DFT results

r2SCAN predicts that YScGa$_{2}$ (Amm2) has a field gradient Vzz (Y) of 2.33 ×10²¹ V/m², a field gradient's asymmetry (Y) of 0.10, a field gradient Vzz (Sc) of 0.44 ×10²¹ V/m², a field gradient's asymmetry (Sc) of 0.47, a quadrupole coupling size (Sc) of 2.33 MHz and a highest NQR line (Sc) of 0.489 MHz. r2SCAN gives Pa$_{2}$NiC$_{2}$ (I4/mmm) a field gradient Vzz (Ni) of -6.33 ×10²¹ V/m², a field gradient's asymmetry (Ni) of 0.00, a quadrupole coupling size (Ni) of 24.8 MHz, a highest NQR line (Ni) of 12.4 MHz, a field gradient Vzz (C) of 0.05 ×10²¹ V/m² and a field gradient's asymmetry (C) of 0.00. r2SCAN predicts that Sc$_{3}$NiAl$_{3}$Sn$_{2}$ (P$\bar{6}$2m) has a field gradient Vzz (Sn) of -11.3 ×10²¹ V/m² and a field gradient's asymmetry (Sn) of 0.00. r2SCAN predicts that Rh4Pd2Sn2B (I4/mmm) has a field gradient Vzz (Rh) of -5.18 ×10²¹ V/m², a field gradient's asymmetry (Rh) of 0.00, a field gradient Vzz (Pd) of -4.44 ×10²¹ V/m², a field gradient's asymmetry (Pd) of 0.00, a quadrupole coupling size (Pd) of 70.9 MHz and a highest NQR line (Pd) of 21.3 MHz. r2SCAN+rVV10 predicts that Nb$_{2}$NiS$_{6}$ (C2/m) has a field gradient Vzz (Ni) of -8.07 ×10²¹ V/m², a field gradient's asymmetry (Ni) of 0.20, a quadrupole coupling size (Ni) of 31.6 MHz, a highest NQR line (Ni) of 15.9 MHz, a field gradient Vzz (Nb) of -4.85 ×10²¹ V/m² and a field gradient's asymmetry (Nb) of 0.82. r2SCAN predicts that MgZr$_{6}$In (Pm$\bar{3}$) has a field gradient Vzz (Mg) of 0.00 ×10²¹ V/m², a field gradient Vzz (Zr) of 10.3 ×10²¹ V/m², a field gradient's asymmetry (Zr) of 0.12, a quadrupole coupling size (Zr) of 44.0 MHz, a highest NQR line (Zr) of 13.2 MHz and a field gradient Vzz (In) of 0.00 ×10²¹ V/m². r2SCAN gives Li2NiP2S6 (P312) a field gradient Vzz (S) of 18.7 ×10²¹ V/m², a field gradient's asymmetry (S) of 0.31, a quadrupole coupling size (S) of 31.3 MHz and a highest NQR line (S) of 15.9 MHz. r2SCAN predicts that Li$_{3}$Y(BO$_{3}$)$_{2}$ (P2$_{1}$/c) has a field gradient Vzz (Y) of -6.32 ×10²¹ V/m² and a field gradient's asymmetry (Y) of 0.82.